Computed values

According to r2SCAN + spin-orbit coupling, valence-band holes in Al4Ga2O9 (No. 165) has a peak relaxation-time-normalized power factor at room temperature of 19 ×10¹⁰ W/(m K² s) and a peak relaxation-time-normalized power factor at 600 K of 29 ×10¹⁰ W/(m K² s).

According to r2SCAN + spin-orbit coupling, electrons in Ta2W2O11 (R-3m) has a peak relaxation-time-normalized power factor at room temperature of 3.8 ×10¹⁰ W/(m K² s), a peak relaxation-time-normalized power factor at 600 K of 13 ×10¹⁰ W/(m K² s) and a peak relaxation-time-normalized power factor at 900 K of 26 ×10¹⁰ W/(m K² s).

According to HSE06 + spin-orbit coupling, conduction electrons in phenakite-type lithium molybdate (remark: The electrons are so heavy that they may hop rather than move in bands, which the calculation assumes) has a peak relaxation-time-normalized power factor at room temperature of 1.9 ×10¹⁰ W/(m K² s), a peak relaxation-time-normalized power factor at 600 K of 2.2 ×10¹⁰ W/(m K² s) and a peak relaxation-time-normalized power factor at 900 K of 2.0 ×10¹⁰ W/(m K² s).

According to HSE06 + spin-orbit coupling, valence-band holes in Ba2HfO4 (No. 139) has a peak relaxation-time-normalized power factor at room temperature of 21 ×10¹⁰ W/(m K² s), a peak relaxation-time-normalized power factor at 600 K of 42 ×10¹⁰ W/(m K² s) and a peak relaxation-time-normalized power factor at 900 K of 50 ×10¹⁰ W/(m K² s).

At the r2SCAN + spin-orbit coupling level, valence-band holes in CdGe2Tm2 (No. 127) (remark: The undoped crystal's own electrons and holes change the coefficient by 10 μV/K or more up to 10²¹ per cm³ at 300 K, up to 10²¹ at 600 K and up to 10²¹ at 900 K, and the second set's often at heavier doping and lower temperature too. Those values, of which some even have their sign reversed, hang on the overlap, and on giving electrons and holes the same relaxation time. r2SCAN can close a real gap. In the DFT code and without spin-orbit coupling, HSE06 gives these bands no gap) shows a peak relaxation-time-normalized power factor at room temperature of 0.014 ×10¹⁰ W/(m K² s), a peak relaxation-time-normalized power factor at 600 K of 0.27 ×10¹⁰ W/(m K² s) and a peak relaxation-time-normalized power factor at 900 K of 1.4 ×10¹⁰ W/(m K² s).

According to r2SCAN + spin-orbit coupling, conduction electrons in BiCa2MgN (No. 123) (remark: The undoped crystal's own electrons and holes change the coefficient by 10 μV/K or more up to 10¹⁹ per cm³ at 300 K, up to 10¹⁹ at 600 K and up to 10²⁰ at 900 K, and the second set's often at heavier doping and lower temperature too. Those values, of which some even have their sign reversed, hang on the overlap, and on giving electrons and holes the same relaxation time. r2SCAN can close a real gap. HSE06 gives these bands no gap) has a peak relaxation-time-normalized power factor at room temperature of 2.7 ×10¹⁰ W/(m K² s), a peak relaxation-time-normalized power factor at 600 K of 10 ×10¹⁰ W/(m K² s) and a peak relaxation-time-normalized power factor at 900 K of 21 ×10¹⁰ W/(m K² s).

According to r2SCAN + spin-orbit coupling, valence-band holes in tricadmium silicate (Cd3SiO5) (No. 129) has a peak relaxation-time-normalized power factor at room temperature of 30 ×10¹⁰ W/(m K² s), a peak relaxation-time-normalized power factor at 600 K of 63 ×10¹⁰ W/(m K² s) and a peak relaxation-time-normalized power factor at 900 K of 79 ×10¹⁰ W/(m K² s).

According to r2SCAN + spin-orbit coupling, valence-band holes in B3LaO10Sr4 (No. 8) has a peak relaxation-time-normalized power factor at room temperature of 8.2 ×10¹⁰ W/(m K² s), a peak relaxation-time-normalized power factor at 600 K of 7.8 ×10¹⁰ W/(m K² s) and a peak relaxation-time-normalized power factor at 900 K of 7.5 ×10¹⁰ W/(m K² s).

At the r2SCAN + spin-orbit coupling level, holes in Sb2S3 (C2/m) (remark: The undoped crystal's own electrons and holes change the coefficient by 10 μV/K or more up to 10¹⁸ per cm³ at 900 K, and the second set's often at heavier doping and lower temperature too. Those values hang on the gap, and on giving electrons and holes the same relaxation time. r2SCAN usually makes a gap too narrow. HSE06 gives these bands a gap of 1.69 eV) shows a peak relaxation-time-normalized power factor at room temperature of 16 ×10¹⁰ W/(m K² s), a peak relaxation-time-normalized power factor at 600 K of 29 ×10¹⁰ W/(m K² s) and a peak relaxation-time-normalized power factor at 900 K of 37 ×10¹⁰ W/(m K² s).

At the HSE06 + spin-orbit coupling level, electrons in LiNO3·3H2O (Cmcm) shows a peak relaxation-time-normalized power factor at room temperature of 6.4 ×10¹⁰ W/(m K² s), a peak relaxation-time-normalized power factor at 600 K of 11 ×10¹⁰ W/(m K² s) and a peak relaxation-time-normalized power factor at 900 K of 12 ×10¹⁰ W/(m K² s).

According to HSE06 + spin-orbit coupling, valence-band holes in BiSiTe3 (No. 162) has a maximum PF/τ at room temperature with a Seebeck coefficient of at least 100 μV/K in magnitude of 4.7 ×10¹⁰ W/(m K² s) and a maximum PF/τ at 600 K with a Seebeck coefficient of at least 100 μV/K in magnitude of 22 ×10¹⁰ W/(m K² s).

At the HSE06 + spin-orbit coupling level, valence-band holes in As3BiS6 (No. 11) shows a peak relaxation-time-normalized power factor at room temperature of 10 ×10¹⁰ W/(m K² s), a peak relaxation-time-normalized power factor at 600 K of 16 ×10¹⁰ W/(m K² s) and a peak relaxation-time-normalized power factor at 900 K of 22 ×10¹⁰ W/(m K² s).

According to HSE06 + spin-orbit coupling, valence-band holes in bismuth telluride (Bi2Te3) (No. 160) has a peak relaxation-time-normalized power factor at room temperature of 15 ×10¹⁰ W/(m K² s), a peak relaxation-time-normalized power factor at 600 K of 43 ×10¹⁰ W/(m K² s) and a peak relaxation-time-normalized power factor at 900 K of 70 ×10¹⁰ W/(m K² s).

At the HSE06 + spin-orbit coupling level, holes in Li2TaNbO6 (P4mm) shows a peak relaxation-time-normalized power factor at room temperature of 30 ×10¹⁰ W/(m K² s), a peak relaxation-time-normalized power factor at 600 K of 57 ×10¹⁰ W/(m K² s) and a peak relaxation-time-normalized power factor at 900 K of 78 ×10¹⁰ W/(m K² s).

According to HSE06 + spin-orbit coupling, valence-band holes in C4H7ClN2Na2O4S (No. 74) has a peak relaxation-time-normalized power factor at room temperature of 6.8 ×10¹⁰ W/(m K² s), a peak relaxation-time-normalized power factor at 600 K of 9.9 ×10¹⁰ W/(m K² s) and a peak relaxation-time-normalized power factor at 900 K of 12 ×10¹⁰ W/(m K² s).

At the r2SCAN + spin-orbit coupling level, electrons in Cu2HgGeTeSe3 (Cm) (remark: The undoped crystal's own electrons and holes change the coefficient by 10 μV/K or more up to 10¹⁹ per cm³ at 300 K, up to 10¹⁹ at 600 K and up to 10²⁰ at 900 K, and the second set's often at heavier doping and lower temperature too. Those values hang on the overlap, and on giving electrons and holes the same relaxation time. r2SCAN can close a real gap. HSE06 gives these bands a gap of 0.38 eV) shows a peak relaxation-time-normalized power factor at room temperature of 2.7 ×10¹⁰ W/(m K² s), a peak relaxation-time-normalized power factor at 600 K of 10 ×10¹⁰ W/(m K² s) and a peak relaxation-time-normalized power factor at 900 K of 20 ×10¹⁰ W/(m K² s).